{"formula": "CaFe2O4-type SrIn2O4(101) slab", "case": "O (out of InO) termination above O, In (out of InO) and Sr, from the bulk band edges", "xc": "HSE06", "surface ionization energy [eV]": 7.52}
{"formula": "BaBiO3", "sg": "C2/m", "xc": "r2SCAN", "elastic constant (C46) [GPa]": 3.5}
{"formula": "ZrSiO4", "sg": "I41/amd", "case": "Na substituting for Si, 1 in 6", "xc": "r2SCAN+D3(BJ)-ATM", "net spin moment of the cell [μB]": 3, "largest spin moment on one atom [μB]": 0.873}
{"formula": "CaZn(CO3)2", "sg": "R-3", "case": "N on O's site, in the growth that favours it most", "xc": "r2SCAN with HSE06 band edges", "remark": "further charges may be stable", "formation energy with Fermi level at valence band top (charge 0) [eV]": 2.93, "formation energy with Fermi level at valence band top (charge -1) [eV]": 5.82}
{"formula": "C18H14F4I2N4", "sg": "C2/m", "xc": "r2SCAN+rVV10", "calculated least direct gap with spin-orbit coupling [eV]": 2.78}
{"formula": "Bi1 Cd4", "sg": "No. 164", "xc": "r2SCAN", "volume [Å³ per atom]": 24.6}
{"formula": "Al11 S16", "sg": "No. 115", "xc": "r2SCAN", "colour CIELAB (L*)": 46, "colour CIELAB (a*)": -1, "colour CIELAB (b*)": -6, "colour CIELAB (C*)": 6}
{"formula": "1T-VSe2", "sg": "P-3m1", "case": "+0.8% biaxial strain in the (0001) plane", "xc": "r2SCAN+D3(BJ)", "density of states within about 0.2 eV of the Fermi level [states/eV per atom]": 0.536, "mean Fermi velocity [10⁵ m/s]": 1.787, "spin polarisation near the Fermi level [%]": 83.76, "largest spin moment on one atom [μB]": 1.316, "energy relative to the unstrained cell [meV/atom]": 1.124, "mean in-plane stress, positive in tension [GPa]": 1.028}
{"formula": "F9 Mn2 Sn1 Tl3", "sg": "No. 164", "xc": "r2SCAN+U", "nearest neighbours (Mn–F) [Å]": 2.09, "nearest neighbours (Sn–F) [Å]": 2.35, "nearest neighbours (Tl–F) [Å]": 2.96}
{"formula": "monoclinic ScOF", "sg": "P21/c", "xc": "r2SCAN", "electron mass (at 29° from the normal to the bc plane) [m_e]": 2.6, "electron mass (at 29° from c) [m_e]": 3.5, "electron mass (along b) [m_e]": 5.0}
{"formula": "Zr4TaGa3", "sg": "I4/mcm", "xc": "r2SCAN", "bulk modulus [GPa]": 126}
{"formula": "Ca3 Mg6 Si3 Sn2", "sg": "No. 176", "case": "carriers: holes, per-atom: 0.1", "xc": "r2SCAN", "superconducting temperature with 0.1 holes per atom in r2SCAN [K]": 10.0, "superconducting temperature by anisotropic theory with 0.1 holes per atom in r2SCAN [K]": 11.0, "electron-phonon coupling λ with 0.1 holes per atom in r2SCAN": 0.96, "logarithmic mean energy of the phonons that couple with 0.1 holes per atom in r2SCAN [meV]": 13.4}
{"formula": "Zr2SSe2Te", "sg": "Cm", "case": "-0.5% uniaxial strain along [010]", "xc": "rev-vdW-DF2", "volume [Å³ per atom]": 26.6}
{"formula": "Ba2LaAg5S6", "sg": "C2/m", "case": "electrons", "xc": "r2SCAN+SOC", "Seebeck coefficient at 600 K (doping 1e+18 per cm³) [μV/K]": -561, "Seebeck coefficient at 600 K (doping 1e+19 per cm³) [μV/K]": -363, "Seebeck coefficient at 600 K (doping 1e+20 per cm³) [μV/K]": -175, "Seebeck coefficient at 600 K (doping 1e+21 per cm³) [μV/K]": -37}
{"formula": "Au1 N5 O14", "sg": "No. 14", "xc": "r2SCAN+rVV10", "nearest neighbours (N–O) [Å]": 1.12, "nearest neighbours (Au–O) [Å]": 2.00}
{"formula": "BaPd3Ge", "sg": "I4mm", "xc": "PBEsol", "calculated band gap [eV]": 0.00}
{"formula": "Cd3STe2", "sg": "Imm2", "case": "-1% biaxial strain in the (001) plane", "xc": "Stillinger-Weber (force field)", "remark": "without LO-TO splitting", "top optical phonon [cm⁻¹]": 352}
{"formula": "Hf2TiB2", "sg": "Immm", "xc": "r2SCAN", "field gradient Vzz (Hf) [×10²¹ V/m²]": 8.73, "field gradient's asymmetry (Hf)": 0.61, "quadrupole coupling size (Hf) [MHz]": 711, "highest NQR line (Hf) [MHz]": 146, "field gradient Vzz (Ti) [×10²¹ V/m²]": -6.64, "field gradient's asymmetry (Ti)": 0.66}
{"formula": "F6 Mo1 V1", "sg": "No. 148", "xc": "r2SCAN+U", "mean on site force constant (V) [N/m]": 396, "mean on site force constant (Mo) [N/m]": 420, "mean on site force constant (F) [N/m]": 133}
{"formula": "As1 Sb2 Sn3", "sg": "No. 139", "xc": "r2SCAN+rVV10", "nearest neighbours (Sn–As) [Å]": 2.83, "nearest neighbours (Sn–Sb) [Å]": 3.00}
{"formula": "MgPt2O6", "sg": "P-31m", "xc": "r2SCAN", "mean Bader basin volume (Mg) [Å³]": 4.9, "mean Bader basin volume (Pt) [Å³]": 11.8, "mean Bader basin volume (O) [Å³]": 11.8}
{"formula": "Ge4 Si1", "sg": "No. 166", "case": "at 3 GPa", "xc": "r2SCAN", "hole mass (harmonic mean over directions) [m_e]": 0.102}
{"formula": "Bi2 Pd9 Pt1", "sg": "No. 123", "xc": "r2SCAN", "absorption of a small sphere in water (400 to 700 nm) [μm²/μm³]": 13, "absorption of a small sphere in water (700 to 1350 nm) [μm²/μm³]": 3.5}
{"formula": "Cl1 F3 Ti1", "sg": "No. 221", "xc": "PBEsol", "volume [Å³ per atom]": 12.3}
{"formula": "Ga1 Pt2 Sc1 Sr1", "sg": "No. 119", "xc": "r2SCAN", "absorption of a small sphere in water (400 to 700 nm) [μm²/μm³]": 19, "absorption of a small sphere in water (700 to 1350 nm) [μm²/μm³]": 8.7}
{"formula": "LiCoCl3", "sg": "Cmc21", "xc": "rev-vdW-DF2", "energy of formation [eV per atom]": -1.18}
{"formula": "Co2 N1 Zr6", "sg": "No. 14", "xc": "r2SCAN", "states at the Fermi level [per eV per atom]": 0.75}
{"formula": "Pnma Ni2Ge(100) on Fm-3m Cu(110)", "xc": "r2SCAN+rVV10", "work of separation [J/m²]": 3.01, "shortest distance across [Å]": 2.35, "contact potential [eV]": 0.30}
{"formula": "InTe", "sg": "R3m", "case": "at 600 K", "xc": "r2SCAN+rVV10", "lattice thermal conductivity [W/(m K)]": 2.3, "isotopically pure lattice thermal conductivity [W/(m K)]": 2.3, "lattice thermal conductivity in 100 nm grains [W/(m K)]": 1.5, "lattice thermal diffusivity [mm²/s]": 2.0, "isochoric heat capacity [MJ/(m³ K)]": 1.15, "heat capacity weighted anharmonic linewidth percent of frequency": 2.9}
{"formula": "bilayer SnI4O12", "xc": "r2SCAN+rVV10", "work of separation [J/m²]": 0.683, "shear stiffness [GPa/nm]": 49.6, "gap between the layers' outermost nuclei [Å]": 1.039}
{"formula": "Hf1 N2 O1 Zr1", "sg": "No. 107", "xc": "LDA", "remark": "doubtful", "hole mass (harmonic mean over directions) [m_e]": 0.581}
{"formula": "Cu11 Mn3", "sg": "No. 12", "xc": "SevenNet-l3i5 (machine-learned potential)", "remark": "without LO-TO splitting", "top optical phonon [cm⁻¹]": 262}